First-principles data

| Compound | Symmetry | Case | Theory | Result |
|---|---|---|---|---|
| GaInAs2 | No. 122 | Ga 2p3/2 core level | HSE06 | binding energy relative to the valence band maximum 1113.67 eV |
| β-platinum dioxide | - | Pt 4f7/2 core level | HSE06 | binding energy relative to the valence band maximum 72.05 eV |
| Be2ZnS3 | No. 43 | Be 1s core level | HSE06 | binding energy relative to the valence band maximum 111.47 eV |
| BaFe2P2O8 | No. 1 | Ba 3d core level, reference: barium, in space group 229 | r²SCAN | binding energy relative to the valence band maximum 781.14 eV; binding energy shift ΔEB 0.64 eV; initial-state shift -1.68 eV; BE shift due to core-hole screening 2.32 eV |
| β-tin monoselenide | - | Se 3d core level, reference: 2H-NbSe2, in space group 194 | r²SCAN | binding energy relative to the valence band maximum 53.55 eV; binding energy shift ΔEB 0.45 eV; initial-state shift 0.35 eV; BE shift due to core-hole screening 0.10 eV |
| inverse spinel nickel aluminate | No. 74 | Al 2p core level, reference: aluminium, in space group 225 | r²SCAN | binding energy relative to the valence band maximum 73.44 eV; binding energy shift ΔEB 0.74 eV; initial-state shift -1.49 eV; BE shift due to core-hole screening 2.23 eV |
| chalcopyrite ZnSnAs2 | I-42d | As 3d core level, reference: arsenic, in space group 166 | r²SCAN | binding energy relative to the valence band maximum 40.52 eV; binding energy shift ΔEB -1.18 eV; initial-state shift -1.36 eV; BE shift due to core-hole screening 0.18 eV |
| AlGaO3 | No. 155 | Ga 2p core level, reference: gallium, in space group 64 | r²SCAN | binding energy relative to the valence band maximum 1115.28 eV; binding energy shift ΔEB -1.12 eV; initial-state shift -3.44 eV; BE shift due to core-hole screening 2.32 eV |
| wurtzite-derived Mg2PN3 | - | P 2p3/2 core level | HSE06 | binding energy relative to the valence band maximum 130.66 eV |
| wurtzite-stannite copper zinc silicon selenide | - | Cu 2p3/2 core level | HSE06 | binding energy relative to the valence band maximum 929.75 eV |
| B4C (boron carbide) | No. 8 | B 1s core level, reference: ZrB2, in space group 191 | r²SCAN | binding energy relative to the valence band maximum 187.16 eV; binding energy shift ΔEB -0.74 eV; initial-state shift -1.61 eV; BE shift due to core-hole screening 0.87 eV |
| Bi2O2S (bismuth oxysulfide) | No. 58 | Bi 4f7/2 core level | HSE06 | binding energy relative to the valence band maximum 156.05 eV |
| wurtzite cadmium sulphide | No. 186 | S 2p core level, reference: 2H-TaS2, in space group 194 | r²SCAN | binding energy relative to the valence band maximum 160.57 eV; binding energy shift ΔEB -0.24 eV; initial-state shift -0.83 eV; BE shift due to core-hole screening 0.59 eV |
| LTO NiLa2O4 | - | Ni 2p3/2 core level | HSE06 | binding energy relative to the valence band maximum 851.22 eV |
| Ag2ZnSiSe4 | I-4 | Zn 2p core level, reference: zinc, in space group 194 | r²SCAN | binding energy relative to the valence band maximum 1021.45 eV; binding energy shift ΔEB -0.35 eV; initial-state shift -1.40 eV; BE shift due to core-hole screening 1.05 eV |
| Mg3Ge6Sb8 | P4332 | Sb 3d5/2 core level | HSE06 | binding energy relative to the valence band maximum 524.54 eV |
| SrZr4P6O24 | No. 148 | P 2p core level, reference: CoP, in space group 62 | r²SCAN | binding energy relative to the valence band maximum 130.91 eV; binding energy shift ΔEB 1.41 eV; initial-state shift -1.33 eV; BE shift due to core-hole screening 2.75 eV |
| Cu2O | Pn-3m | Cu 2p3/2 core level | HSE06 | binding energy relative to the valence band maximum 929.76 eV |
| ZrV2O7 | Pa-3 | O 1s core level, reference: IrO2, in space group 136 | r²SCAN | binding energy relative to the valence band maximum 527.81 eV; binding energy shift ΔEB -2.19 eV; initial-state shift -3.50 eV; BE shift due to core-hole screening 1.31 eV |
| type-II clathrate germanium | No. 227 | Ge 3d core level, reference: germanium, in space group 227 | r²SCAN | binding energy relative to the valence band maximum 28.34 eV; binding energy shift ΔEB -1.02 eV; initial-state shift -1.07 eV; BE shift due to core-hole screening 0.06 eV |
| Ruddlesden–Popper Ti2Sr3O7 | - | Sr 3d5/2 core level | HSE06 | binding energy relative to the valence band maximum 129.57 eV |
| SeO2 (selenium dioxide) | No. 135 | Se 3d core level, reference: 2H-NbSe2, in space group 194 | r²SCAN | binding energy relative to the valence band maximum 56.78 eV; binding energy shift ΔEB 3.68 eV; initial-state shift 2.05 eV; BE shift due to core-hole screening 1.63 eV |
| Nb7LaO19 | No. 150 | O 1s core level | HSE06 | binding energy relative to the valence band maximum 526.62 eV |
| LaYO3 | Ibca | O 1s core level, reference: IrO2, in space group 136 | r²SCAN | binding energy relative to the valence band maximum 527.39 eV; binding energy shift ΔEB -2.61 eV; initial-state shift -4.08 eV; BE shift due to core-hole screening 1.47 eV |
| C8H8CuN6O4 | No. 14 | O 1s core level, reference: IrO2, in space group 136 | r²SCAN | binding energy relative to the valence band maximum 532.31 eV; binding energy shift ΔEB 2.31 eV; initial-state shift 0.30 eV; BE shift due to core-hole screening 2.02 eV |
| hexagonal lithium peroxide | - | O 1s core level, reference: IrO2, in space group 136 | r²SCAN | binding energy relative to the valence band maximum 530.78 eV; binding energy shift ΔEB 0.78 eV; initial-state shift -1.44 eV; BE shift due to core-hole screening 2.22 eV |
| Ag2BaS2 | No. 164 | S 2p core level, reference: 2H-TaS2, in space group 194 | r²SCAN | binding energy relative to the valence band maximum 160.73 eV; binding energy shift ΔEB -0.08 eV; initial-state shift -0.48 eV; BE shift due to core-hole screening 0.40 eV |
| GaCd2AgS4 | No. 31 | S 2p3/2 core level | HSE06 | binding energy relative to the valence band maximum 160.34 eV |
| MnSrSbF | No. 129 | F 1s core level | HSE06 | binding energy relative to the valence band maximum 683.91 eV |
| Li7TaO6 | R3 | O 1s core level | HSE06 | binding energy relative to the valence band maximum 526.52 eV |
| Ga4AsP3 | No. 215 | Ga 2p3/2 core level | HSE06 | binding energy relative to the valence band maximum 1113.58 eV |
| InKO | No. 12 | O 1s core level | HSE06 | binding energy relative to the valence band maximum 528.49 eV |